We ran r2SCAN on rhombohedral Cs2PaU3O12 (No. 166) and found that its density of electronic states at εF is 0.60 per eV per atom.